Computed values

Formula; Symmetry; Theory; Vibrational entropy (50 K) [J/(mol K)]; Vibrational entropy (100 K) [J/(mol K)]; Vibrational entropy (200 K) [J/(mol K)]; Vibrational entropy (298 K) [J/(mol K)]; Vibrational entropy (600 K) [J/(mol K)]; Vibrational entropy (1000 K) [J/(mol K)]
Cr3O4; I41/amd, No. 141; r2SCAN+U; 4.9; 21.0; 67.2; 112.0; 214.9; 299.6
ZnScInF6; P312, No. 149; r2SCAN; 45.9; 106.2; 205.2; 279.0; 424.8; 537.3